Within r2SCAN+rVV10 with HSE06 band edges, a PtSe₂/ZrSe₂ van der Waals heterostructure (remark: this method failed a lab check: barrier for holes) is found to have a band offset VBM(ZrSe₂) − VBM(PtSe₂) of -0.0891 eV.
Within r2SCAN+rVV10 with HSE06 band edges, a ZrNBr/phosphorene van der Waals heterostructure (remark: this method failed a lab check: barrier for holes) is found to have a band offset VBM(phosphorene) − VBM(ZrNBr) of 1.614 eV.
a LaOI/Bi₂Se₃ van der Waals heterostructure was studied in r2SCAN+rVV10 with HSE06 band edges (remark: this method failed a lab check: barrier for holes), where its band offset VBM(Bi₂Se₃) − VBM(LaOI) equals 0.685 eV.
Within r2SCAN+rVV10 with HSE06 band edges, an InSe/SnSe van der Waals heterostructure (remark: this method failed a lab check: barrier for holes) is found to have a band offset VBM(SnSe) − VBM(InSe) of 1.721 eV.